formula; space group; case; functional; remark; result; experiment
O10Pb2S7; C2; -; PBE; -; volume per atom 20 Å3/atom; -
C4Ta3V; Cmmm; -; SevenNet-l3i5 (machine-learned potential); -; frequency of the lowest Γ-point optical mode (negative values denote imaginary frequencies) 80.96 cm^-1; -
Ba2Sr2Nb2O9; P63/m; -; r2SCANh; -; net magnetic moment μ 0.0 μB per atom; -
B2LaPd6; P6/mmm; -; r2SCAN; -; calculated energy gap 0.0 eV; -
K2NiF4-type FeO4Sr2; -; -; r2SCAN; -; heat of formation -2.5 eV atom⁻¹; -
H8NbSc3; I4/mmm; -; r2SCAN; -; heat of formation -0.6 eV atom⁻¹; -
PdV2S6; C2/m; -; r2SCAN+rVV10; -; "D_calc 4.21 g/cm³; energy relative to the most stable decomposition products 70 meV atom⁻¹; cohesive energy per atom 4.39 eV atom⁻¹; density of states at the Fermi level 0.15 per eV per atom"; -
AgBi2Na3O6; C2; -; r2SCAN; -; calculated direct band gap 1.65 eV; -
pyrite-type MnTe2; Pa-3; -; r2SCAN+rVV10; -; "D_calc 6.28 g/cm³; energy relative to the most stable decomposition products 5 meV atom⁻¹; cohesive energy per atom 3.23 eV atom⁻¹; density of states at the Fermi level 0.05 per eV per atom"; density 6.15 g/cm³ (from lattice constant)
NiAs-type IrSn; P63/mmc; -; r2SCAN; -; "product of resistivity and electron mean free path in the ab plane 10.01 10⁻¹⁶ Ω m²; out-of-plane (c-axis) ρλ product 14.68 10⁻¹⁶ Ω m²"; -
CsCuS4W; I-4; -; HSE06; -; calculated direct band gap 2.96 eV; -
Mg2H3F; Imma; -; PBEsol; -; heat of formation -1.0 eV atom⁻¹; -
LaPd2Sn2; P4/nmm; -; r2SCAN; -; heat of formation -0.9 eV atom⁻¹; -
Al4LaYb; F-43m; -; r2SCAN; -; "D_calc 5.48 g/cm³; energy relative to the most stable decomposition products 12 meV atom⁻¹; cohesive energy per atom 3.89 eV atom⁻¹; density of states at the Fermi level 0.55 per eV per atom"; -
Mo2PSi; P-6m2; -; PBEsol; -; θD from the mean sound velocity 578.1 K; -
Gd3IO4; I-4m2; U: 5, valence: 3; r2SCAN+U, with Gd³⁺ and U = 5 eV; -; "uppermost filled 4f level position calculated with r2SCAN + Hubbard U -5.2 eV; position of the lowest unoccupied 4f level (r2SCAN+U) 6.2 eV"; -
SrIr2Ge2; I4/mmm; (001) surface; r2SCAN+rVV10; -; E_vac − EF 1.8 eV; -
IS4Sb3; P21/m; -; HSE06; -; calculated energy gap 1.6 eV; -
SnTe4Zr; Cmc21; -; r2SCAN+rVV10; -; net magnetic moment μ 0.0 μB per atom; -
MgIn3AsTe4; Cm; -; PBE; -; net magnetic moment μ 0.0 μB per atom; -
O2RbTl; R-3m; -; PET-MAD-S 1.6 (machine-learned potential); -; volume per atom 17 Å3/atom; -
Au9Cr3La2; P-4m2; -; PBE; -; calculated energy gap 0.0 eV; -
In6Pd6Pr; P6/mmm; -; r2SCAN+rVV10; -; volume per atom 19 Å3/atom; -
delafossite AgAlO2; R-3m; -; PBE; -; "D_calc 6.09 g/cm³; energy relative to the most stable decomposition products -46 meV atom⁻¹; cohesive energy per atom 4.99 eV atom⁻¹"; -
YCd3; Fm-3m; -; r2SCAN; -; net magnetic moment μ 0.0 μB per atom; -
Cl6K2NbV; C2/m; -; r2SCAN+U; -; calculated energy gap 2.0 eV; -
CuNi4Si3Y; Cmcm; -; r2SCAN; -; net magnetic moment μ 0.0 μB per atom; -
ClO4SSb; P21/m; -; r2SCAN; -; volume per atom 17 Å3/atom; -
CrO4Sr2; Fmmm; -; WC; not the ground state; "density of electronic states g(E) within roughly 0.4 eV on either side of the Fermi level 0.528 states/eV per atom; largest local magnetic moment (spin contribution) 1.669 μ_B"; -
GeMn4; I4/m; -; r2SCAN; -; "D_calc 6.82 g/cm³; energy relative to the most stable decomposition products -14 meV atom⁻¹; cohesive energy per atom 3.49 eV atom⁻¹; density of states at the Fermi level 0.44 per eV per atom"; -
Ba2CaGa6; P6/mmm; -; r2SCAN; -; "D_calc 5.02 g/cm³; energy relative to the most stable decomposition products 16 meV atom⁻¹; cohesive energy per atom 3.15 eV atom⁻¹; density of states at the Fermi level 0.35 per eV per atom"; -
BeTh2; I4/mcm; -; r2SCAN; -; calculated energy gap 0.0 eV; -